amorphous GeSbS (atomic ratio Ge:Sb:S = 29:9:62)
functional: a learned potential
density ρ: 3.082 g/cm³
atomic density (N): 35.763 atoms/nm³
mean coordination number (MCN): 2.667

Ru3Si2W (P4/mmm)
functional: r2SCAN
density ρ: 11.49 g/cm³
avg. NN distance rNN: 2.519 Å
a: 2.864 Å
c: 9.570 Å
W-site bond length averaged over the 14 nearest neighbours: 2.867 Å

CdO4Sn3 (Pmm2)
functional: r²SCAN+rVV10
density ρ: 6.612 g/cm³
avg. NN distance rNN: 2.167 Å
a: 3.748 Å
cell length b: 7.674 Å
c: 4.650 Å
Cd-site bond length averaged over the 4 nearest neighbours: 2.264 Å

BFe6Ga2 (Fm-3m)
functional: r2SCAN
density ρ: 7.62 g/cm³
E_hull (compound itself excluded from the hull): 145 meV atom⁻¹
E_coh: 4.45 eV atom⁻¹
density of states at the Fermi level: 0.81 per eV per atom